MgZnSnSiAs$_4$ (space group #82), light: sun, lifetime: 1, gap: HSE06, bands: semilocal / a photovoltaic cell's simulation (drift-diffusion, with HSE06's gap and AMSET on r2SCAN's bands) / PCE under solar illumination 19.1 % / open-circuit voltage (V$_{OC}$) in sunlight 0.90 V / short-circuit current per unit incident power under solar illumination 264 mA/W / solar cell fill factor in sunlight 81 %